Crystal, Symmetry, System, Functional, Result
fergusonite yttrium tantalate, "C2/c, monoclinic", point defect S_i, "r2SCAN, against HSE06's band edges", "defect's donor level, below the conduction-band bottom 3.12 eV; defect's acceptor level, above the valence-band top 3.75 eV; defect's deepest level, from the nearer band edge 2.60 eV"
ScAlO3 (scandium aluminate), "Pbca, orthorhombic", -, r²SCAN, theoretical least direct gap 5.18 eV
GaIn7O12, "C2/c, monoclinic", point defect V_Ga, r2SCAN with HSE06 band edges, unpaired electrons (charge +2) 1; unpaired electrons (charge +1) 2; unpaired electrons (charge -2) 1; unpaired electrons (charge -3) 0.00
TiO2, P42/mnm, "He migration by the interstitial mechanism, rutile, charge 0", r²SCAN, migration barrier (along [0 0 1]) 0.09 eV; upper bound on the migration barrier (in all three dimensions) 1.19 eV